Calculated properties

## La2AlGaO6 (space group P2_1/c)
mBEEF results
remark: doubtful: it includes the strain energy of another functional's geometry
ΔE_mix vs. Pnma LaGaO3 and Pnma LaAlO3: 3.479 meV/atom